Computed values

Co$_{4}$PtNi (P6/mmm)
functional: PET-OMat-S (machine-learned potential)
lowest optical phonon at the zone centre (negative if imaginary): 81.01 cm⁻¹

CaPtGe (Imm2)
functional: SevenNet-0 (machine-learned potential)
lowest optical phonon at the zone centre (negative if imaginary): 57.12 cm⁻¹